Simulation summary

diamond cubic Si (Fd3̄m, #227), tellurium at a substitutional site next to indium at a substitutional site (Te_{Si}–In_{Si})
functional: HSE06
μ_spin(q = +1): 0 μB
μ_spin(q = 0): 1 μB